First-principles data

Calculations on Sc$_{2}$ZrIn$_{3}$ (#123) with r2SCAN yield a reflectance (450 nm) of 49 %, a reflectance (550 nm) of 47 %, a reflectance (633 nm) of 47 % and a reflectance (650 nm) of 47 %.